DFT results

When CaAu2Cd (Fm-3m) is calculated with r2SCAN meta-GGA, the unit cell volume (16 atoms) is 338.0 Å³ and the volume per atom is 21.13 Å³.

We ran DFT (PBEsol) on NaLaCu10 (P6/mmm) and found that its cell volume is 175.3 Å³, its number of formula units Z is 1 and its volume per atom is 14.61 Å³.

We ran EAM (force field) on Al₂Ni₅Cu (I4/mmm, no. 139) and found that its unit cell volume (Z = 2) is 195.9 Å³.

We ran r2SCAN meta-GGA on NiV (P4/nmm, no. 129) and found that its unit cell volume (4 atoms) is 47.31 Å³ and its volume per atom is 11.83 Å³.

When Ga₂InBAs₄ (Cm, no. 8) is calculated with PET-OMat-S (machine-learned potential), the volume of the unit cell is 358.7 Å³ and the number of atoms in the cell is 16.

When Zn₂AsBr (P2, no. 3) is calculated with SevenNet-l3i5 (machine-learned potential), the cell volume (Z = 3) is 299.3 Å³.

When Cd₅S₄Se (Imm2, no. 44) is calculated with MACE-MPA-0 (machine-learned potential), the unit cell volume is 540.7 Å³ and the number of formula units Z is 2.

When Nb₂TaN₃ (P4/mmm, no. 123) is calculated with PET-OMAD-S (machine-learned potential), the volume of the unit cell is 74.88 Å³ and the number of formula units Z is 1.

When LuBa₂O₄ (I4/mmm, no. 139) is calculated with r2SCAN meta-GGA, the volume of the conventional unit cell (Z = 2) is 245.1 Å³ and the volume per atom is 17.51 Å³.

We ran r2SCAN+rVV10 on GeBrF₅ (C2/c, no. 15) and found that its conventional cell volume (Z = 4) is 448.3 Å³.

We ran r2SCAN meta-GGA on strontium orthostannate (Cmce, no. 64) and found that its cell volume is 416.1 Å³ and its number of atoms in the cell is 28.

We ran r2SCAN+rVV10 on LiSc2Te4 (Fd-3m) and found that its cell volume V (56 atoms) is 1682 Å³.